DFT results

Q: What does r2SCAN+rVV10 give for TiP2S6 [R3]?
A: The unit cell volume (hexagonal axes) is 595.6 Å³ and the number of atoms in the cell is 27.

Task: estimate the r2SCAN+rVV10 result for NaNi2BeAs [I4/mmm].
Answer: volume of the conventional unit cell 271.4 Å³ and number of formula units Z 4

Q: What does HSEsol give for ZrPdAuIn [F-43m]?
A: The unit cell volume is 288.9 Å³ and the number of formula units Z is 4.

Q: What does hybrid DFT (HSE06) give for CdZn3Te4 [Cm]?
A: The unit cell volume is 488.6 Å³, the number of atoms in the cell is 16 and the volume per atom is 30.54 Å³.

Task: estimate the MACE-MPA-0 (machine-learned potential) result for GeSiC [I-4m2] (remark: doubtful: it relaxed to a cell whose proportions differ from the given one's by over 8%).
Answer: cell volume V (Z = 4) 168.7 Å³

Task: estimate the r2SCAN+rVV10 result for Y2Co5P2 [P4/mmm].
Answer: volume of the unit cell 124.1 Å³ and number of formula units Z 1

Task: estimate the DFT (LDA) result for β-germanium telluride.
Answer: unit-cell volume 200.2 Å³, number of formula units Z 4 and volume per atom 25.03 Å³

Task: estimate the DFT (r2SCAN) result for Pt2B [R3m].
Answer: unit cell volume (hexagonal axes) 114.9 Å³, number of formula units Z 3 and volume per atom 12.77 Å³

Task: estimate the DFT-PBE result for pyrite-type platinum diphosphide.
Answer: unit-cell volume 190.7 Å³ and number of formula units Z 4

Task: estimate the SevenNet-l3i5 (machine-learned potential) result for Y4ScSe4 [I4/m].
Answer: volume of the unit cell (Z = 2) 443.6 Å³

Task: estimate the DFT (r2SCAN) result for LuAlO3 [P21/m].
Answer: cell volume V 126.7 Å³ and number of atoms in the cell 10

Task: estimate the HISS result for W2Ru2CN [Pm].
Answer: volume of the unit cell 67.73 Å³ and number of formula units Z 1

Task: estimate the DFT (r2SCAN) result for KGa [Pnma].
Answer: cell volume V (Z = 4) 287.3 Å³ and volume per atom 35.91 Å³

Q: What does hybrid DFT (HSE06) give for Hf2Mn3Fe [R-3m] (remark: doubtful)?
A: The volume of the unit cell (hexagonal axes, Z = 3) is 311.7 Å³.

Q: What does rSCAN give for Al2AsSb [P-4m2]?
A: The unit cell volume is 104.2 Å³ and the number of formula units Z is 1.

Q: What does DFT (r2SCAN) give for chalcopyrite cadmium tin phosphide?
A: The unit cell volume (16 atoms) is 408.5 Å³.

Q: What does DFT-PBEsol give for SrFeB [P4/nmm]?
A: The unit cell volume (6 atoms) is 118.1 Å³.

Q: What does DFT (r2SCAN) give for Li2TlAgF6 [R-3]?
A: The unit cell volume (hexagonal axes, Z = 3) is 454.8 Å³.

Task: estimate the DFT-PBE result for chromium monosilicide [P2_13].
Answer: unit cell volume 97.04 Å³ and number of atoms in the cell 8

Task: estimate the SCAN result for Mn2ZnAs2 [P-3m1].
Answer: unit cell volume (5 atoms) 91.70 Å³

Q: What does PBE+D3(BJ) give for TiReS3Se [P3m1]?
A: The unit-cell volume is 108.3 Å³, the number of formula units Z is 1 and the volume per atom is 18.06 Å³.

Task: estimate the DFT (r2SCAN) result for VMn2Rh [P4/mmm].
Answer: volume of the conventional unit cell 54.96 Å³ and number of formula units Z 1

Q: What does r2SCAN+rVV10 give for MgZr(PO4)2·4H2O [P-1]?
A: The conventional cell volume (Z = 2) is 458.9 Å³.

Task: estimate the DFT-PBE result for TmMnAl9 [P6_3/mmc].
Answer: unit cell volume 384.6 Å³ and number of formula units Z 2